Simulation summary

PET-OMat-S (machine-learned potential) gives Fe12Mn3Ni in Pm-3m a cell volume V (Z = 1) of 181.0 Å³.

r2SCAN gives AlB2As3 in I-4m2, no. 119 a cell volume V (12 atoms) of 198.4 Å³.

WC gives LiBC4N4 in P-43m, no. 215 a cell volume V of 170.5 Å³ and a number of atoms in the cell of 10.

B3LYP predicts that CsF3 in Pnnm, no. 58 has a cell volume V of 215.4 Å³ and a number of formula units Z of 2.